Calculated properties

PET-MAD-S 1.6 (machine-learned potential) predicts that Sn7C (P-43m) (applied [001]–[110] shear of +1.5%) has an elastic strain energy of 0.598 meV per atom and a shearing stress (τ) of 0.419 GPa.

HSE predicts that Sr3Zn2Sn2(100) (Immm) (film thickness 11.4 Å) has a theoretical bandgap of 0.00 eV.